compound; symmetry; functional; result
zinc-blende GaSb; -; PBE; "unit cell volume (Z = 4) 240.1 Å³; volume per atom 30.01 Å³"
YZn2SbO6; R3; r2SCAN; "volume of the conventional unit cell (hexagonal axes) 357.5 Å³; number of formula units Z 3"
Co3Ru4Cu5; P3m1; r2SCAN; "unit cell volume 147.6 Å³; number of formula units Z 1"
PtSSe; Cm; rev-vdW-DF2; unit cell volume (24 atoms) 481.9 Å³
Sn3Ge5; P-43m; PBEsol; "unit cell volume 216.8 Å³; number of formula units Z 1"
Na2Sr3O4; R-3m; r²SCAN+rVV10; "unit cell volume (hexagonal axes) 426.3 Å³; number of atoms in the cell 27; volume per atom 15.79 Å³"
Pb3SiO8; Immm; PET-OMAD-S (machine-learned potential); "conventional cell volume 300.4 Å³; number of formula units Z 2; volume per atom 12.52 Å³"
BaZnInBi2; C2/m; r²SCAN+rVV10; "cell volume V 660.8 Å³; number of atoms in the cell 20"
CdMnI4; C2/m; r²SCAN+U+rVV10; unit cell volume (Z = 2) 419.6 Å³
CaPb3Se2S2; P4/mmm; PET-MAD-S 1.6 (machine-learned potential); "unit-cell volume 219.3 Å³; number of formula units Z 1"
CuPt-ordered GaAlAs2; R3m; GFN1-xTB (tight binding); "unit-cell volume (hexagonal axes) 273.9 Å³; number of atoms in the cell 12"
Ba2AuSb; Amm2; r2SCAN; "unit cell volume (8 atoms) 297.2 Å³; volume per atom 37.15 Å³"
CuSnO2; P4mm; rev-vdW-DF2; "unit cell volume 62.06 Å³; number of atoms in the cell 4"
Ba2Ag2SeTeH2; P4mm; HSE06; volume of the unit cell (8 atoms) 189.1 Å³
FeGaSbO6; C2/c; r²SCAN+U; "cell volume V 385.9 Å³; number of atoms in the cell 36"
Ba4SrO5; I4/m; PBEsol; "cell volume 398.0 Å³; number of atoms in the cell 20"